{"compound": "zinc-blende cadmium sulfide", "method": "LAK", "unit cell volume (Z = 4) [Å³]": 212.4}
{"compound": "BeZnO2", "space_group": "I-42d", "method": "r2SCAN+rVV10", "unit cell volume (Z = 4) [Å³]": 142.4, "volume per atom [Å³]": 8.900}
{"compound": "LaBi2O4Cl", "space_group": "P4/mmm", "method": "DFT (PBEsol)", "unit cell volume (Z = 1) [Å³]": 139.3}
{"compound": "Li3Mg6Sb3N2", "space_group": "P-3m1", "method": "r2SCAN+rVV10", "unit cell volume (14 atoms) [Å³]": 252.6}
{"compound": "BaSrZr2O6", "space_group": "Fm-3m", "method": "SevenNet-0+D3(BJ) (machine-learned potential)", "unit cell volume [Å³]": 594.6, "number of formula units Z": 4}
{"compound": "SnSSe", "space_group": "R3m", "method": "PBE+D3(BJ)", "unit cell volume (hexagonal axes, 9 atoms) [Å³]": 205.8}
{"compound": "ReCaF6", "space_group": "R-3", "method": "r2SCAN meta-GGA", "unit cell volume (hexagonal axes) [Å³]": 444.2, "number of atoms in the cell": 24, "volume per atom [Å³]": 18.51}
{"compound": "CuLuS2", "space_group": "P3m1", "method": "r2SCANh", "unit cell volume [Å³]": 78.08, "number of formula units Z": 1}
{"compound": "VSeSN3Cl2", "space_group": "P-1", "method": "HSE06+D3", "unit cell volume (Z = 2) [Å³]": 316.3}
{"compound": "elpasolite ScNaK2F6", "method": "HSE06+D3", "unit cell volume (Z = 4) [Å³]": 591.2}
{"compound": "NpRh2Ge2", "space_group": "I4/mmm", "method": "DFT (PBEsol)", "unit cell volume [Å³]": 170.8, "number of atoms in the cell": 10}
{"compound": "PtNb2Te6", "space_group": "C2/m", "method": "vdW-DF-cx", "unit cell volume [Å³]": 461.0, "number of atoms in the cell": 18}
{"compound": "MoZr2O6", "space_group": "C2/m", "method": "r2SCAN meta-GGA", "unit cell volume [Å³]": 203.7, "number of atoms in the cell": 18}
{"compound": "indium antimonide (InSb)", "method": "r2SCAN+D4", "unit cell volume (Z = 4) [Å³]": 278.6}
{"compound": "CuPtSrGe2", "space_group": "I-4m2", "method": "MACE-MPA-0 (machine-learned potential)", "unit cell volume [Å³]": 196.8, "number of atoms in the cell": 10, "volume per atom [Å³]": 19.68}
{"compound": "AlGaIn2S6", "space_group": "P-6m2", "method": "SevenNet-l3i5 (machine-learned potential)", "unit cell volume [Å³]": 215.2, "number of formula units Z": 1}
{"compound": "Fe4CuLa3Sr2O15", "space_group": "R-3m", "method": "r2SCAN+U", "unit cell volume (hexagonal axes, 75 atoms) [Å³]": 874.5, "volume per atom [Å³]": 11.66}
{"compound": "Mo2H", "space_group": "C2/m", "method": "r2SCAN meta-GGA", "unit cell volume [Å³]": 67.19, "number of atoms in the cell": 6, "volume per atom [Å³]": 11.20}
{"compound": "OsCePN", "space_group": "P4/nmm", "method": "r2SCAN meta-GGA", "unit cell volume [Å³]": 131.8, "number of atoms in the cell": 8}
{"compound": "Ni3K2O4", "space_group": "C2/c", "method": "PBE+U", "unit cell volume [Å³]": 528.5, "number of formula units Z": 4}
{"compound": "bismuth niobate (BiNbO4)", "space_group": "I41/a", "method": "CHGNet 0.3.0 (machine-learned potential)", "unit cell volume (Z = 4) [Å³]": 330.3}
{"compound": "BiAg2NaCl6", "space_group": "R-3", "method": "r2SCAN+rVV10", "unit cell volume (hexagonal axes, Z = 3) [Å³]": 772.8}
{"compound": "CdMgSSe", "space_group": "P3m1", "method": "DFT (PBEsol)", "unit cell volume [Å³]": 101.6, "number of atoms in the cell": 4}
{"compound": "TiOsAl2", "space_group": "F-43m", "method": "DFT (PBEsol)", "unit cell volume (16 atoms) [Å³]": 227.5, "volume per atom [Å³]": 14.22}
{"compound": "AgBa18N6F17", "space_group": "P1", "method": "r2SCANh", "unit cell volume (Z = 1) [Å³]": 968.1}
{"compound": "Zr5HfCN5", "space_group": "Cm", "method": "DFT (PBEsol)", "unit cell volume [Å³]": 285.3, "number of formula units Z": 2}
{"compound": "AgRh2Y3", "space_group": "P4/mmm", "method": "DFT (PBEsol)", "unit cell volume (6 atoms) [Å³]": 123.4}
{"compound": "Mg6S5", "space_group": "C2/m", "method": "PET-MAD-S 1.6+D3(BJ) (machine-learned potential)", "unit cell volume [Å³]": 399.5, "number of formula units Z": 2}
{"compound": "Cu5YS4", "space_group": "P-1", "method": "r2SCAN+rVV10", "unit cell volume [Å³]": 336.0, "number of atoms in the cell": 20}
{"compound": "Cu3B2P3O15H3", "space_group": "Cc", "method": "r2SCAN+U", "unit cell volume [Å³]": 999.4, "number of formula units Z": 4}
{"compound": "gold (Au)", "method": "DFT (PBEsol)", "unit cell volume [Å³]": 67.78, "number of atoms in the cell": 4}
{"compound": "Ga4NPAs2", "space_group": "C2", "method": "DFT (PBEsol)", "unit cell volume [Å³]": 599.8, "number of atoms in the cell": 32}